Computed values

formula  symmetry  case  theory  magnetic moment [μB/atom]
EuY2O4I  No. 123  on the lattice of EuSb2O4I  LDA+U+SOC  0.75
In<sub>3</sub>AgBa<sub>6</sub>  P2<sub>1</sub>/m, No. 11  -  r2SCAN+rVV10  0.00